compound; symmetry; theory; remark; result
FeV₄W₃; Im3̄m, no. 229; DFT-r2SCAN; -; "unit cell volume 220.4 Å³; number of formula units Z 2"
PbSc₂SeTe₃; Pnma, no. 62; DFT-r2SCAN; -; "volume of the unit cell (28 atoms) 824.3 Å³; volume per atom 29.44 Å³"
AlAuS₂; C2/m, no. 12; DFT-r2SCAN; -; "unit-cell volume (Z = 2) 155.1 Å³; volume per atom 19.39 Å³"
AgAuNiBi; P3m1; DFT-HSE06; -; volume of the unit cell (4 atoms) 77.84 Å³
CaNb₂O₆Pb; P4mm, no. 99; SevenNet-l3i5 (machine-learned potential); -; "volume of the conventional unit cell 135.4 Å³; number of atoms in the cell 10"
GaRuO4; P21/c; DFT-r2SCAN; -; "unit-cell volume 124.0 Å³; number of atoms in the cell 12"
CdHg₂Se₃; P3m1, no. 156; DFT (LDA); -; cell volume (6 atoms) 163.4 Å³
Al₅As₃Bi₃In; P3m1, no. 156; DFT (LDA); -; volume of the unit cell (12 atoms) 328.1 Å³
PdRuSb₆; C2/m, no. 12; DFT-r2SCAN; -; "cell volume 821.8 Å³; number of formula units Z 4"
Nb2O5; P21/m; PET-OMAD-S+D3(BJ) (machine-learned potential); doubtful: it relaxed to a cell whose proportions differ from the given one's by over 8%; cell volume (14 atoms) 164.2 Å³
CLYC (Cl₆Cs₂LiY); -; PET-OMat-S (machine-learned potential); -; "volume of the conventional unit cell 1197 Å³; number of formula units Z 4"
Ba₂NNiPt; P4/mmm, no. 123; DFT-r2SCAN; -; "unit-cell volume 113.5 Å³; number of atoms in the cell 5"
ClFRb; I4/mmm, no. 139; DFT-r2SCAN; -; "unit-cell volume 296.6 Å³; number of atoms in the cell 12"
FeNi₁₀Pt; C2/m, no. 12; MACE-MPA-0 (machine-learned potential); -; "unit cell volume 275.2 Å³; number of formula units Z 2"
CrTi₂Zn; P4/mmm, no. 123; DFT-PBEsol; -; volume of the unit cell (Z = 1) 56.97 Å³
CdCu₂GeSSe₃; Cm, no. 8; DFT-r2SCAN; -; "volume of the unit cell (16 atoms) 355.4 Å³; volume per atom 22.21 Å³"
OsSiZr; P6̄2m, no. 189; DFT-r2SCAN; -; cell volume V (Z = 3) 143.4 Å³
FeN₂W; P6₃/mmc, no. 194; DFT-r2SCAN; -; "unit cell volume 78.32 Å³; number of formula units Z 2"
Cu₃Mo₃O₁₂WY; R3̄, no. 148; MACE-MPA-0 (machine-learned potential); -; unit cell volume (hexagonal axes, 60 atoms) 695.5 Å³
Ag₂PS₆Sb; Cm, no. 8; DFT-r2SCAN; -; cell volume (Z = 2) 469.1 Å³
rock salt NY; -; r²SCAN0; -; "cell volume V (Z = 4) 116.4 Å³; volume per atom 14.55 Å³"
AsIn₂Sn; P6₃/mmc, no. 194; DFT-HSE06; -; "volume of the unit cell 206.4 Å³; number of atoms in the cell 8"
Cs₄SSe; P4/mmm, no. 123; DFT-r2SCAN; -; "volume of the conventional unit cell 286.8 Å³; number of atoms in the cell 6; volume per atom 47.80 Å³"
BaO₆Rh₂Sr; P3m1, no. 156; DFT-r2SCAN; -; "unit cell volume 140.1 Å³; number of formula units Z 1"
Al₃Ga₃Ta₂; P4̄m2, no. 115; DFT-r2SCAN; -; "unit-cell volume 124.6 Å³; number of formula units Z 1"
YAgSSe; Cmm2; r²SCAN+SOC; -; "cell volume V 371.0 Å³; number of atoms in the cell 16"
FeRbS₂; Immm, no. 71; DFT-r2SCAN; -; "cell volume (Z = 4) 433.1 Å³; volume per atom 27.07 Å³"
RuAu; P-6m2; PET-MAD-S 1.6 (machine-learned potential); -; "cell volume 30.80 Å³; number of formula units Z 1"
C₃Nb₄Sb₂; P3̄m1, no. 164; r²SCAN+rVV10; -; cell volume V (Z = 1) 142.8 Å³
AuBi₃Se₂; P3̄m1, no. 164; r²SCAN+rVV10; -; "conventional cell volume 333.2 Å³; number of formula units Z 2"
Cs2ZnGe3Te8; P212121; vdW-DF-cx; -; "volume of the conventional unit cell 1963 Å³; number of formula units Z 4"
Y6MoO12; R-3; DFT-PBEsol; -; "unit cell volume (hexagonal axes) 754.1 Å³; number of formula units Z 3"